Calculated properties

Task: estimate the DFT (r2SCAN) result for Ga₃ZnY (space group C2, monoclinic).
Answer: unit-cell volume 184.2 Å³, number of formula units Z 2 and volume per atom 18.42 Å³

Q: What does DFT (r2SCAN) give for TiSSe (space group Pnma)?
A: The volume of the conventional unit cell (12 atoms) is 262.6 Å³.